Crystal & Symmetry & Functional & Result \\
\hline
Th6BS5 & C2/m, monoclinic & DFT-r2SCAN & nearest-neighbour Th–B distance 2.72 Å; nearest-neighbour Th–S distance 2.87 Å \\
AgAuSn4 & I-4m2, tetragonal & DFT-r2SCAN & nearest-neighbour Au–Sn distance 2.79 Å; nearest-neighbour Ag–Sn distance 2.81 Å \\
Ta2Nb & P-3m1 & DFT-r2SCAN & nearest-neighbour Ta–Nb distance 2.84 Å \\
Nb2WMo2 & Cmcm & DFT-r2SCAN & nearest-neighbour W–Mo distance 2.69 Å; nearest-neighbour Nb–Mo distance 2.76 Å \\
BaCaSn2Cl8 & P-1 & r²SCAN+rVV10 & nearest-neighbour Sn–Cl distance 2.60 Å; nearest-neighbour Ca–Cl distance 2.73 Å; nearest-neighbour Ba–Cl distance 3.03 Å \\
La2AlCrO6 & C2/m & r²SCAN+U & nearest-neighbour Al–O distance 1.90 Å; nearest-neighbour Cr–O distance 1.98 Å; nearest-neighbour La–O distance 2.43 Å \\
CsCaAsS4 & P21/m, monoclinic & r²SCAN+rVV10 & nearest-neighbour As–S distance 2.16 Å; nearest-neighbour Ca–S distance 2.84 Å; nearest-neighbour Cs–S distance 3.41 Å \\
NaMg4P3 & R-3m, rhombohedral & DFT-r2SCAN & nearest-neighbour Mg–P distance 2.48 Å; nearest-neighbour Na–P distance 3.10 Å \\